formula	space group	functional	formation energy [eV/atom]
ordered In0.25Ga0.25Al0.5As0.25P0.25Sb0.5	P1	MACE-MPA-0 (machine-learned potential)	-0.25